Simulation summary

AM05 predicts that trigonal Cd$_2$SeTe (#156) has a volume of the unit cell of 128.2 Å³ and a number of formula units Z of 1. GFN1-xTB (tight binding) gives tetragonal C$_3$Si$_5$ (#115) a unit-cell volume (8 atoms) of 107.8 Å³. PET-OMAD-S (machine-learned potential) gives In2Ga5Sb4As3 (Cm) a conventional cell volume of 769.8 Å³ and a number of atoms in the cell of 28. BLYP predicts that trigonal Al$_2$Ga (#164) has a volume of the unit cell (Z = 1) of 56.23 Å³. rev-vdW-DF2 gives trigonal WNbS$_2$Te$_2$ (#156) a unit cell volume (Z = 1) of 138.0 Å³. r2SCAN+U predicts that orthorhombic VMgFrF$_6$ (#74) has a volume of the unit cell (Z = 4) of 562.0 Å³ and a volume per atom of 15.61 Å³. MACE-MPA-0 (machine-learned potential) gives monoclinic Mn$_3$NaO$_6$ (#12) a unit cell volume (20 atoms) of 260.9 Å³. DFT-HSE06 predicts that tetragonal Zn$_2$CuMg (#139) has a unit cell volume (8 atoms) of 120.4 Å³. PET-MAD-S 1.6 (machine-learned potential) predicts that A-type Y$_2$O$_3$ (#164) has a unit cell volume (5 atoms) of 67.93 Å³. DFT-PBEsol predicts that tetragonal Ni$_2$RhLu$_3$ (#123) has a cell volume (Z = 1) of 104.9 Å³ and a volume per atom of 17.48 Å³. DFT-r2SCAN predicts that InGaTi5Sb7 (R3m) has a unit cell volume (hexagonal axes, 42 atoms) of 1102 Å³. DFT-PBE gives orthorhombic Al$_3$IrRu$_4$NbTi (#38) a volume of the conventional unit cell (Z = 2) of 289.4 Å³. r2SCAN-L gives rock salt BaO (#225) a unit cell volume of 169.4 Å³ and a number of formula units Z of 4. DFT-r2SCAN predicts that tetragonal Pt$_3$Ge (#140) has a volume of the unit cell of 244.3 Å³ and a number of formula units Z of 4. DFT-PBEsol gives SnPb2GeSe4 (P4/mmm) a volume of the unit cell (8 atoms) of 211.4 Å³. DFT-PBEsol predicts that Heusler Co2MnSi (Fm-3m) has a conventional cell volume (16 atoms) of 171.9 Å³ and a volume per atom of 10.74 Å³.